r²SCAN+U shifted to the HSE06 gap run on tetragonal double perovskite strontium iron niobate finished: zero-frequency electronic refractive index = 2.16, high-frequency dielectric constant = 4.66, refractive index at a wavelength of 589 nm = 2.24, birefringence in the long-wavelength limit = 0.006, 589 nm birefringence = 0.007, Abbe number (ν_d) = 19
r²SCAN+rVV10 shifted to the HSE06 gap run on C14H10O8 [C2/c] finished: zero-frequency electronic refractive index = 1.89, high-frequency dielectric constant = 3.58, refractive index at a wavelength of 589 nm = 2.12, birefringence in the long-wavelength limit = 0.445, 589 nm birefringence = 0.696, absorption threshold for vertical transitions at α = 1 μm⁻¹ = 2.13 eV
r²SCAN+rVV10 shifted to the HSE06 gap run on C14H12O4S [No. 9] finished: zero-frequency electronic refractive index = 1.83, high-frequency dielectric constant = 3.37, refractive index at a wavelength of 589 nm = 1.91, birefringence in the long-wavelength limit = 0.336, 589 nm birefringence = 0.394, Abbe number (ν_d) = 14
r²SCAN shifted to the HSE06 gap run on RbKHgO2 [No. 107] finished: zero-frequency electronic refractive index = 1.79, high-frequency dielectric constant = 3.20, refractive index at a wavelength of 589 nm = 1.84, birefringence in the long-wavelength limit = 0.339, 589 nm birefringence = 0.389, Abbe number (ν_d) = 22